1. Ba6Sr2MgCa3 [Imm2], +0.75% uniaxial strain along [100]: r²SCAN min. optical phonon freq. at Γ (imag. as negative) 22.97 cm-1